Calculated properties

With PBEsol+D3, we obtain for C10Br22 [P-1, #2] (-0.8% biaxial strain in the (100) plane) a density of states within about 0.4 eV of the Fermi energy of 0.161 states/eV per atom.

Calculations on AlB2-type yttrium diboride with r²SCAN yield a density of states within about 0.4 eV of the Fermi energy of 0.294 states/eV per atom, a modulus of rigidity (Hill average) of 157.0 GPa, a Hill-averaged Young's modulus of 358.8 GPa, a stiffness matrix element C11 of 367.8 GPa, a stiffness matrix element C12 of 50.80 GPa and a stiffness matrix element C13 of 78.17 GPa.